First-principles data

Within r²SCAN+U, Al2VO4 (space group Imma) is found to have a unit cell volume of 269.1 Å³ and a number of atoms in the cell of 28.

Within r2SCAN, ZrTa2C3 (space group Immm) is found to have a unit cell volume of 140.0 Å³ and a number of atoms in the cell of 12.

Within PBEsol, Be3Hg2Zn3S8 (space group P3m1) is found to have a unit cell volume (16 atoms) of 297.8 Å³.

Within vdW-DF-C09, In7Zn2 (space group P-31m) is found to have a unit cell volume of 215.2 Å³ and a number of formula units Z of 1.

NaMnSbO3 (space group P-1) was studied in r²SCAN+U, where its unit cell volume (12 atoms) equals 183.2 Å³.

scheelite-type CaMoO4 (space group I41/a) was studied in r2SCAN, where its unit cell volume equals 312.4 Å³, its number of formula units Z equals 4 and its volume per atom equals 13.02 Å³.

Within r²SCAN+rVV10, C14H12N2S4 (space group P21/c) is found to have a unit cell volume (Z = 2) of 707.8 Å³ and a volume per atom of 11.06 Å³.

Within MACE-MPA-0 (machine-learned potential), Co4PdRu3 (space group P-6m2) (remark: not the ground state) is found to have a unit cell volume (8 atoms) of 101.2 Å³.

Sc2TiGaC (space group P4/mmm) was studied in HISS, where its unit cell volume (Z = 1) equals 81.42 Å³.

Within PBE, VCo2NiSi2 (space group Pmn21) is found to have a unit cell volume of 141.1 Å³, a number of formula units Z of 2 and a volume per atom of 11.76 Å³.

ZrSi2N4 (space group P21/m) was studied in r2SCAN, where its unit cell volume equals 173.5 Å³ and its number of atoms in the cell equals 14.

Within GFN1-xTB (tight binding), BAs (space group P63/mmc) is found to have a unit cell volume of 68.49 Å³, a number of formula units Z of 2 and a volume per atom of 17.12 Å³.

Ru2Rh (space group C2/m) was studied in r2SCAN, where its unit cell volume equals 162.7 Å³ and its number of atoms in the cell equals 12.

Within r²SCANh, TiP2S6 (space group Fdd2) is found to have a unit cell volume of 1889 Å³ and a number of atoms in the cell of 72.

Within r2SCAN, rhabdophane-type LaPO4 is found to have a unit cell volume (18 atoms) of 293.4 Å³.

Within r2SCAN, Be2Zn3CdSe4Te2 (space group P1) is found to have a unit cell volume of 281.8 Å³ and a number of formula units Z of 1.